CaIrIn4 [Pmma] by the bands' velocities (r²SCAN, with PBEsol's spin-orbit correction) -> plasma energy ħω_p (r2SCAN) 3.31 eV